DFT results

Crystal & Space group & Method & Result \\
\hline
TaPt$_{2}$ & Cmcm, No. 63 & RPA@r2SCAN & formation energy -0.81 eV atom⁻¹ \\
CaAl$_{2}$ & Imma, No. 74 & r2SCAN & number of electrons in occupied 3p states per Al atom 2.6; Al 3p-band center vs. E$_{F}$ (occupied states) -2.72 eV \\